DFT results

Formula & Space group & System & Theory & Result \\
\hline
La6Bi2SbSe3 & C2/m & - & r²SCAN+rVV10 & PDOS(E$_{F}$) of selenium 4p orbitals per eV per atom of Se 0.052 \\
MnZnMgO4 & Imma & - & HSE06 & maximum absolute site-projected moment within Mn spheres 2.65 Bohr magnetons \\
Mg$_{3}$SnO (magnesium tin oxide) & Pm$\bar{3}$m & (1 0 0)-oriented surface & r2SCAN & surface energy 1.06 J/m² \\
KNaSe & Pnma & - & r²SCAN+rVV10 & E$_{f}$ -1.32 eV per atom \\
BaZn2SnCl8 & P-3 & - & r²SCAN+rVV10 & distance between the nearest zinc and chlorine atoms 2.25 Å; distance between the nearest tin and chlorine atoms 2.81 Å; distance between the nearest barium and chlorine atoms 3.48 Å \\
Sr2SiSe2S2 & P21/m & - & r²SCAN+rVV10 & elastic tensor component C$_{44}$ 22.7 GPa; elastic tensor component C$_{55}$ 29.3 GPa; elastic tensor component C$_{66}$ 15.5 GPa; elastic tensor component C$_{15}$ -15.6 GPa; elastic tensor component C$_{25}$ 1.2 GPa; elastic tensor component C$_{35}$ 7.3 GPa \\
MgAu$_{12}$In$_{3}$ intermetallic & P4/mmm & - & r2SCAN & mean imaginary part of the interband dielectric function from 800 to 2500 nm 14 \\
ZrCoBi (100) with a Rh$_{2}$S$_{3}$ (100) overlayer & - & - & r²SCAN+rVV10 & work of separation (WoS) 2.48 J/m²; shortest film–substrate distance 2.20 Å; interface dipole (ID) 1.43 eV \\